Calculated properties

full matrix elements in PBEsol, on HSE06's bands gives ErZnAsO (P4/nmm) an electron mobility calculated with full electron–phonon matrix elements of 140 cm² V⁻¹ s⁻¹.
r2SCAN + SOC gives positive charge carriers (holes) in triclinic ordered Cs0.5Li0.5NH2SO3 (#2) (remark: The holes are so heavy that they may hop rather than move in bands, which the calculation assumes) a 600 K Seebeck coefficient when doped to 1e+18 carriers per cubic centimeter of 786 μV K⁻¹, a 600 K Seebeck coefficient when doped to 1e+19 carriers per cubic centimeter of 588 μV K⁻¹, a 600 K Seebeck coefficient when doped to 1e+20 carriers per cubic centimeter of 389 μV K⁻¹ and a 600 K Seebeck coefficient when doped to 1e+21 carriers per cubic centimeter of 193 μV K⁻¹.
r2SCAN+rVV10 gives monoclinic C4H8CuN2O4 (#14) a V_zz(Cu) of -7.83 ×10²¹ V/m², an asymmetry parameter η of the Cu EFG tensor of 0.61, a modulus of the copper nuclear quadrupole coupling e²Qq/h of 41.6 MHz and a highest-frequency Cu NQR line of 22.1 MHz.
r2SCAN predicts that MgMnRh2 (Fm-3m) has a shear modulus μ of 79.1 GPa, a tensile modulus of 202 GPa, a lateral contraction ratio ν of 0.28, a mass density of 8.33 g/cc, a modulus of hydrostatic compression of 152 GPa and an elastic anisotropy (universal index) of 0.53.
r2SCAN gives orthorhombic Cu2BaS3 (#71) a stiffness matrix element C11 of 93.3 GPa, a stiffness matrix element C12 of 74.9 GPa, a stiffness matrix element C13 of 39.3 GPa, a stiffness matrix element C22 of 135 GPa, a stiffness matrix element C23 of 48.2 GPa and a stiffness matrix element C33 of 103 GPa.
r2SCAN+rVV10 predicts that NaPbAuS2 (P2/c) has a V_zz(S) of 6.86 ×10²¹ V/m², an asymmetry parameter η of the S EFG tensor of 0.54, a modulus of the sulfur nuclear quadrupole coupling e²Qq/h of 11.5 MHz and a highest-frequency S NQR line of 6.03 MHz.
r2SCAN gives Ce6CO5 (C2/m) a number of 5d electrons per cerium atom in filled states of 1.7, an occupied Ce 5d band centre relative to E_F of -3.25 eV, a number of 4f electrons per cerium atom in filled states of 1.1, an occupied Ce 4f band centre relative to E_F of -0.73 eV, a number of 2p electrons per carbon atom in filled states of 3.0 and an occupied C 2p band centre relative to E_F of -2.14 eV.
Boltzmann equation in PET-MAD, on a structure that the potential relaxed and DFT didn't predicts that tetragonal AlBe6CuSe8 (#111) (temperature: 300) has a coherence (tunnelling) conductivity normalised to total κ_L at room temperature (BTE, MLIP force constants) of 1.44 %, a relative contribution of four-phonon processes to the scattering of heat-carrying modes at room temperature, from the Boltzmann transport equation with a machine-learned potential of 8.9 %, a thermal-conductivity-weighted median phonon mean free path at room temperature from the BTE with a machine-learning interatomic potential of 152.7 nm, a lattice thermal conductivity along the a axis at room temperature from the Boltzmann transport equation with a machine learning interatomic potential of 17.45 W/mK, a κ_lat along the b axis at room temperature from the phonon Boltzmann equation with a machine-learned potential of 17.45 W/mK and a lattice thermal conductivity along the c axis at room temperature (BTE, MLIP) of 13.32 W/mK.
r2SCAN with HSE06 band edges gives substitutional sulfur on the nitrogen site in β-Li3BN2 (crystallographic site 4e, x/a = 0.49, y/b = 0.2, z/c = 0.13) an emission FWHM at room temperature for hole capture in charge state 0 of 0.86 eV.
r2SCAN gives tetragonal RuLu2 (#140) a B_0 of 90 GPa.
r2SCAN predicts that tetragonal Al2Tb3 (#136) has a cell volume per atom of 26.0 Å3/atom.
r2SCAN predicts that hexagonal AlNiY (#189) (remark: metallic, and in good metals electrons carry most of the heat) has an electronic thermal conductivity from the Wiedemann–Franz law at room temperature of 19 W/mK, a ratio of bulk modulus to shear modulus of 2.62, a longitudinal wave velocity of 5.27 km/s, a transverse elastic wave velocity v_t of 2.65 km/s, an average elastic wave velocity v_m of 2.97 km/s, a Θ_D of 338 K and a theoretical minimum κ_L of 0.86 W/mK.
r2SCAN predicts that Sc4Co2NiGa (R-3m) has a free-carrier plasma frequency of 3.60 eV, a v_F,rms of 4.58 ×10⁵ m/s, a ρ_0 × λ of 19.3 ×10⁻¹⁶ Ω m², a lowest Drude plasma frequency of 3.39 eV, a largest principal plasma frequency of 3.70 eV and a ρλ product along the best axis of 17.6 ×10⁻¹⁶ Ω m².
r2SCAN gives B8O (Cm) (at 600 K) a 50% thermal conductivity accumulation frequency of 161 cm-1 and a 90% thermal conductivity accumulation frequency of 379 cm-1.
r2SCAN gives Fe2Co3Al (P-3m1) a site magnetic moment (max.) of 3.00 Bohr magnetons, a magnetic polarization J of 1.70 T, an absolute DOS spin polarization at E_F of 100 % and an energy gain of the FM state over the most stable alternative spin configuration of 141 meV per magnetic atom.
rigid-ion Morse (force field) predicts that monoclinic NiSr2BaO4 (#15) (P = 7.5 GPa) has a frequency of the lowest Γ-point optical mode (negative values denote imaginary frequencies) of -57.27 cm-1.
r2SCAN+rVV10 predicts that AsTeCl (Pnma) has a shear modulus μ of 10 GPa and a tensile modulus of 27 GPa.
r2SCAN predicts that tetragonal Co2Sr5N4 (#130) has an average spin moment per Co atom including induced moments of 2 Bohr magnetons.
HSE06 gives triclinic Na2Zn(SeO4)2·2H2O (#2) an electronic dielectric constant of 2.61, a n of 1.62, a birefringence magnitude of 0.051, a reflectance in the transparent region below the gap of 0.056 and an electronic polarizability α_e of 17.0 Å³ per formula unit.
r2SCAN predicts that tetragonal Ir2NpB2C (#139) has a magnetic polarization J of 0.53 T and a DOS spin polarization at E_F of 44 %.
PBEsol gives orthorhombic Al2LuLaO6 (#44) (remark: doubtful) a hole effective mass m_h* harmonically averaged over directions of 0.996 m₀.
r2SCAN+rVV10 predicts that triclinic C15H14BrMnN2O3S (#2) has an effective mass of electrons of 25.00 m₀.
r2SCAN gives tetragonal Pd12Mn3Nb (#123) a magnetic polarization J of 0.69 T and a DOS spin polarization at E_F of -38 %.
r2SCAN with HSE06 band edges predicts that a rhodium vacancy in orthorhombic ZrRhNaO4 (#74) (remark: further charges may be stable) has a charge-state transition level (-2/-3) referenced to the VBM of 1.25 eV and a charge-state transition level (-2/-3) under the CBM of 1.83 eV.
r2SCAN+rVV10 gives β-SnSe (#63) a m_e* along b of 0.073 m₀, an electron effective mass along the c axis of 0.76 m₀ and an a-axis electron effective mass of 1.4 m₀.
r2SCAN gives tetragonal GaIrRh6 (#123) an orbital-resolved DOS at E_F for Rh 4d (eV⁻¹ per Rh atom) of 0.80, an orbital-resolved DOS at E_F for Ir 5d (eV⁻¹ per Ir atom) of 1.00, an orbital-resolved DOS at E_F for Ga 4s (eV⁻¹ per Ga atom) of 0.018 and an orbital-resolved DOS at E_F for Ga 4p (eV⁻¹ per Ga atom) of 0.11.
r2SCAN+U predicts that monoclinic IrCoCa3O6 (#15) has a splitting between the top valence band and the next same-spin band of 0.00 eV.
r2SCAN predicts that Na2In2B2P4O16(OH)2 (P21/c) has a V_zz(Na) of -0.51 ×10²¹ V/m², an asymmetry parameter η of the Na EFG tensor of 0.36, a modulus of the sodium nuclear quadrupole coupling e²Qq/h of 1.28 MHz, a highest-frequency Na NQR line of 0.653 MHz, a V_zz(In) of -1.14 ×10²¹ V/m² and an asymmetry parameter η of the In EFG tensor of 0.99.
r2SCAN+rVV10 predicts that the HfSiS(001)/CdZnTe2(100) [zincblende (110)] interface has a minimum distance across the interface d_min of 3.57 Å and an interface dipole potential step ΔV of 0.14 eV.
r2SCAN predicts that rhombohedral Tl6TeO6 (#148) has a stiffness matrix element C11 of 52.5 GPa, a stiffness matrix element C12 of 26.5 GPa, a stiffness matrix element C13 of 23.1 GPa, a stiffness matrix element C33 of 49.0 GPa, a stiffness matrix element C44 of 9.7 GPa and a stiffness matrix element C14 of -3.2 GPa.
r2SCAN gives rhombohedral SnZn2Rh4Mg (#166) an unscreened free-carrier plasma energy ħω_p of 5.46 eV, a smallest principal Drude plasma energy ħω_p of 5.30 eV, an energy of the lowest plasmon mode of 18.01 eV, a −ε′/ε″ (633 nm) of 0.01, a solar energy absorption of an opaque layer of 42 % and a daylight transmittance of a 10 nm film of 26 %.
HSE06 gives TlFeF6 (P-31c) a theoretical E_g^dir of 4.50 eV and a theoretical E_g (with SOC) of 4.50 eV.